r2SCAN run on monoclinic CoPd2NbSi4 in Pm finished: mean distance d_avg of the 14 nearest atoms from the Nb site = 2.884 Å